{"compound": "Na2CeVF8", "space_group": "P2/m", "method": "r2SCAN+U", "formation energy [eV/atom]": -3.51}
{"compound": "delafossite CoPdO2", "space_group": "R-3m", "method": "r2SCAN+rVV10", "volume [Å³/atom]": 10.1}
{"compound": "ScGeSbO6", "space_group": "P42nm", "method": "DFT-r2SCAN", "electron density of states mass [m_e]": 0.38, "effective density of conduction states at 300 K [per cm³]": 5.8e+18, "distance to the next conduction band [eV]": 1.04, "hole mass [m_e]": 1.8, "hole density of states mass [m_e]": 1.7, "effective density of valence states at 300 K [per cm³]": 5.8e+19}
{"compound": "BaSr2O3", "space_group": "P-3m1", "system": "(10-11) surface, ending in half a plane of Ba over O, from the bulk band edges", "method": "DFT-HSE06", "surface ionization energy [eV]": 3.94}
{"compound": "Hf2TeO6", "space_group": "P21/c", "method": "r2SCAN+D4", "density [g/cm³]": 8.42}
{"compound": "Ba3SiO5", "space_group": "I4/mcm", "method": "DFT-r2SCAN", "electronic permittivity": 3.56, "ionic permittivity": 19.3, "refractive index": 1.89, "birefringence": 0.010, "reflectance below the gap": 0.094, "electronic polarisability [Å³ per formula unit]": 16.5}
{"compound": "MgFe2Pt9", "space_group": "P4/mmm", "method": "DFT-r2SCAN", "magnetic moment [μB/atom]": 0.00}
{"compound": "Ti5MoZn4", "space_group": "P4/mmm", "method": "DFT-r2SCAN", "remark": "metallic, and in good metals electrons carry most of the heat", "bulk over shear modulus": 2.42, "longitudinal sound speed [km/s]": 5.51, "transverse sound speed [km/s]": 2.85, "mean sound speed [km/s]": 3.19, "Debye temperature [K]": 380, "minimum lattice thermal conductivity [W/(m K)]": 1.0}